Calculated properties

## CsZnInF₆ [P312, no. 149]
r²SCAN results
unit cell volume (Z = 1): 172.7 Å³

## Ba₃TaNbCrO₉ [P3m1, no. 156]
r2SCAN+rVV10 results
unit cell volume (Z = 1): 197.6 Å³

## alpha-strontium phosphate
r2SCAN, at 300 K with vibrations results
unit cell volume (hexagonal axes, 39 atoms): 507.8 Å³
volume per atom: 13.02 Å³

## CrAgTe₄ [P2/m, no. 10]
MACE-MPA-0 (machine-learned potential) results
unit cell volume (Z = 1): 172.8 Å³